1. iron cobalt germanide (Fe3Co4Ge) (P4/mmm): r2SCAN meta-GGA conventional cell volume 92.40 Å³, number of atoms in the cell 8
2. intermetallic ZrNi4Ag (F-43m): r2SCAN meta-GGA conventional cell volume 311.8 Å³, number of formula units Z 4